Simulation summary

crystal, space group, system, method, result
PtZn2O4, Cmmm, -, DD-r²SCANH, computed electronic band gap 3.82 eV
AlAuTe, C2/m, -, r²SCAN+rVV10, G 19.2 GPa; Young's modulus of elasticity 48.1 GPa; Poisson ratio 0.25; calculated density 8.00 g/cm³; inverse volume compressibility 18.2 GPa; universal anisotropy 10
Ta3Bi2S6, P63/mcm, -, r2SCAN meta-GGA, Ta quadrupolar coupling constant CQ (absolute value) 825 MHz; highest NQR transition frequency for Ta 175 MHz
InSbBr4, C2/c, -, r²SCAN+rVV10, energy above the convex hull 156 meV/atom; atomization energy per atom 2.56 eV atom⁻¹; calculated density 4.58 g/cm³; energy of formation including the spin-orbit interaction -0.654 eV atom⁻¹
Hf2YN3, P-3m1, -, DFT-LDA, density of states within about 0.2 eV of the Fermi energy 0.235 states/eV per atom
C7H12N2O3, P-1, -, r²SCAN+rVV10, G 3.9 GPa; Young's modulus of elasticity 10.7 GPa; Poisson ratio 0.38; calculated density 1.44 g/cm³; inverse volume compressibility 14.0 GPa; universal anisotropy 3.2
ordered Hg0.2Cd0.8S, R3m, Ag substituting for Hg (Ag_Hg), "r²SCAN, against HSE06's band edges", "EC − ED 1.39 eV; acceptor level above the VBM 0.64 eV; min(ET − EV, EC − ET) for the deepest defect level 0.64 eV"
NaMgBi, R-3m, -, DFT (PBEsol), compression modulus 27 GPa